PBE run on Au₃Er in Pm-3m finished: unit cell volume = 81.04 Å³, number of formula units Z = 1
r2SCAN+D3(BJ) run on ilmenite-type lithium tantalate finished: unit cell volume (hexagonal axes) = 329.6 Å³, number of formula units Z = 6
optB86b-vdW run on CGeV₂ in R-3m finished: unit cell volume (hexagonal axes, 12 atoms) = 143.9 Å³
vdW-DF2 run on In2TeS4 in C2/m finished: unit cell volume = 419.8 Å³, number of formula units Z = 2
r²SCAN run on B₆NbZr₂ in P6/mmm finished: unit cell volume (9 atoms) = 89.15 Å³
SevenNet-l3i5+D3(BJ) (machine-learned potential) run on B-tantalum(V) oxide finished: unit cell volume (Z = 4) = 340.1 Å³
rev-vdW-DF2 run on BaBiBrCa in R-3m finished: unit cell volume (hexagonal axes) = 974.6 Å³, number of atoms in the cell = 24
r²SCAN run on N₂ScZr in R-3m finished: unit cell volume (hexagonal axes, 12 atoms) = 140.5 Å³, volume per atom = 11.71 Å³
PBEsol run on AsH₄Sb₃Sr₄ in Cm finished: unit cell volume = 577.7 Å³, number of atoms in the cell = 24
r²SCAN run on LiO₄PRb₂ in Cmc2₁ finished: unit cell volume (32 atoms) = 498.6 Å³
r²SCAN run on AlAs₄GaInY in Pm finished: unit cell volume = 214.2 Å³, number of atoms in the cell = 8
PBE run on β-Sn in I41/amd finished: unit cell volume (4 atoms) = 113.6 Å³
PBE run on AlAuO₂ in P3m1 (remark: doubtful: it relaxed to a cell whose proportions differ from the given one's by over 8%) finished: unit cell volume = 57.25 Å³, number of atoms in the cell = 4
r²SCAN run on Hf₂N₂O in P-3m1 finished: unit cell volume = 59.25 Å³, number of atoms in the cell = 5, volume per atom = 11.85 Å³
r2SCAN+rVV10 run on Cu₂O₄PdTl₂ in I4/mmm finished: unit cell volume (18 atoms) = 304.0 Å³
r2SCAN+rVV10 run on MgSe₃Zr in P2₁/m finished: unit cell volume = 1908 Å³, number of atoms in the cell = 80
rigid-ion Morse (force field) run on SrZrO3 in C2/c finished: unit cell volume = 646.4 Å³, number of formula units Z = 8, volume per atom = 16.16 Å³
PET-OMat-S (machine-learned potential) run on KPSr in R-3m finished: unit cell volume (hexagonal axes, Z = 6) = 623.8 Å³
r²SCAN run on AgCoRu₂ in P6/mmm (remark: doubtful) finished: unit cell volume (12 atoms) = 205.4 Å³
r2SCANh run on SrWON2 in Pc finished: unit cell volume = 129.7 Å³, number of atoms in the cell = 10
PBE run on MoV₂W in Fm-3m finished: unit cell volume = 233.5 Å³, number of formula units Z = 4
EAM (force field) run on δ-Al₃Ni₂ in P-3m1 finished: unit cell volume = 67.15 Å³, number of atoms in the cell = 5
PET-MAD-S 1.6 (machine-learned potential) run on SiGe in I-4m2 finished: unit cell volume = 67.63 Å³, number of formula units Z = 2
r²SCAN run on D022 niobium trialuminide finished: unit cell volume (8 atoms) = 125.7 Å³, volume per atom = 15.71 Å³
optB86b-vdW run on thallium indium disulfide in I222 finished: unit cell volume = 407.2 Å³, number of formula units Z = 4, volume per atom = 25.45 Å³
MACE-MPA-0 (machine-learned potential) run on AlCr₂Se₆V in R3 finished: unit cell volume (hexagonal axes) = 618.3 Å³, number of formula units Z = 3
rigid-ion Morse (force field) run on Mg₄NiO₅ in C2/m finished: unit cell volume (20 atoms) = 189.2 Å³
PBEsol run on NaUN4 in R-3m finished: unit cell volume (hexagonal axes) = 232.7 Å³, number of formula units Z = 3
vdW-DF-cx run on Cl₂O₂TiZn in Pmm2 finished: unit cell volume (Z = 1) = 100.9 Å³, volume per atom = 16.82 Å³
r2SCAN+rVV10 run on MnNiTe₄ in P2/m finished: unit cell volume = 146.8 Å³, number of atoms in the cell = 6
r²SCAN run on GaRhTi in P6₃/mmc finished: unit cell volume = 87.18 Å³, number of atoms in the cell = 6
PBE run on KAlSiO4 in P31c finished: unit cell volume = 209.4 Å³, number of formula units Z = 2